monoclinic LiInW$_2$O$_8$ (C2/c) by r2SCAN meta-GGA -> isochoric specific heat capacity (298 K) 0.357 J/g·K
YCuMgSe3 (P21/m) by r2SCAN meta-GGA -> isochoric specific heat capacity (298 K) 0.345 J/g·K
monoclinic MnIn$_2$Se$_2$S$_2$ (C2) by r2SCAN+rVV10 -> isochoric specific heat capacity (298 K) 0.322 J/g·K
orthorhombic RbPd$_2$F$_5$ (Imma) by r2SCAN meta-GGA -> isochoric specific heat capacity (298 K) 0.445 J/g·K
cubic ordered Cd$_{0.25}$Zn$_{0.75}$S (P$\bar{4}$3m) by r2SCAN meta-GGA -> isochoric specific heat capacity (298 K) 0.415 J/g·K
Rb2Al2Sb2O7 (P-3m1) by r2SCAN meta-GGA -> isochoric specific heat capacity (298 K) 0.425 J/g·K
tetragonal BeCdSi$_2$P$_4$ (I$\bar{4}$) by r2SCAN meta-GGA -> isochoric specific heat capacity (298 K) 0.535 J/g·K
BaYAgTe2S (Cmcm) by r2SCAN+rVV10 -> isochoric specific heat capacity (298 K) 0.233 J/g·K